SrCaRu2O6 (space group I-42m) by GGA-PBE (remark: another spin order may be lower) → net magnetic moment 3.82 μB/formula unit
LiGeSbSe3 (space group P21/c) by r2SCAN+rVV10 → net magnetic moment 0.00 μB/formula unit